DFT results

As2 Cd2 Cu1 O8 (P1̄); PBEsol (remark: other calculations of this phase find no net moment); total spin moment 1.00 μB/formula unit
Tl3VO4 (R3m); PBE; total spin moment 0.00 μB/formula unit
Be3 N10 Si5 Zn2 (Pna2₁); HSE06; total spin moment 0.00 μB/formula unit
Na1 S2 Sc1 (I4₁/amd); r2SCAN; total spin moment 0.00 μB/formula unit
gadolinium fluorosulfide (P4/nmm); r2SCAN; total spin moment 0.00 μB/formula unit
FeNi (Pmma); LDA; total spin moment 2.67 μB/formula unit
MnPtNi2 (P4/mmm); v2-sregTM; total spin moment 5.01 μB/formula unit
Cu2NiSnO4 (P2/m); PBEsol+SOC (remark: other calculations of this phase find no net moment); total spin moment 2.00 μB/formula unit
B1 Ca2 Pd6 (Fm3̄m); r2SCAN; total spin moment 0.00 μB/formula unit
In3 N4 Sc1 (P6₃mc); r2SCAN; total spin moment 0.00 μB/formula unit
Bi2 Dy1 F1 O4 (P4/mmm); rSCAN (remark: another spin order may be lower); total spin moment 5.00 μB/formula unit
Fe1 Ni3 (Fm3̄m); AM05 (remark: another spin order may be lower); total spin moment 4.36 μB/formula unit
Ni3 O8 Pt1 (P4₃32); r²SCAN+U; total spin moment 0.00 μB/formula unit
HfSnO4 (Cmmm); HSE06; total spin moment 0.00 μB/formula unit
Ca1 Cu1 Li6 (P4/mmm); r2SCAN; total spin moment 0.00 μB/formula unit
Co1 Fe6 Ni1 (P6̄m2); PBEsol (remark: another spin order may be lower); total spin moment 0.86 μB/formula unit
Br3 Cl2 Li3 O4 (C2); r²SCAN+rVV10; total spin moment 0.00 μB/formula unit
Cu1 F6 Li2 Mg1 (P1); r2SCAN; total spin moment 1.0 μB/formula unit
Al1 Fe3 Mn4 (Cm); r2SCAN; total spin moment 14.44 μB/formula unit
SrMnSi (P4/nmm); PBEsol+SOC (remark: other calculations of this phase find no net moment); total spin moment 2.05 μB/formula unit
RbLi3TiS4 (R3m); HSEsol; total spin moment 0.00 μB/formula unit
sulfur tetrachloride (I4̄3m); PBE+D3; total spin moment 0.00 μB/formula unit
Li3Fe3TeO8 (R-3m); PBEsol (remark: another spin order may be lower); total spin moment 13.00 μB/formula unit
W3PoTe12O48 (P1); r²SCANh; total spin moment 0.00 μB/formula unit